Calculated properties

Task: estimate the r2SCAN+rVV10 shifted to the HSE06 gap result for silicon monoselenide [Imma, no. 74].
Answer: calculated absorption onset relative to the band gap 0.01 eV, photon energy hν at the 10 per micron onset of direct absorption 3.97 eV, α_direct at λ = 589 nm 1.6 per μm and ideal solar cell efficiency for a 0.5 μm thick absorber with direct absorption only 22.1 %

Q: What does DFT-r2SCAN give for BaIrIn4 [Pmma]?
A: The vib. free energy (50 K) is 17 meV atom⁻¹, the vib. free energy (100 K) is 10 meV atom⁻¹, the vib. free energy (200 K) is -20 meV atom⁻¹, the vib. free energy (298 K) is -61 meV atom⁻¹, the vib. free energy (600 K) is -233 meV atom⁻¹ and the vib. free energy (1000 K) is -521 meV atom⁻¹.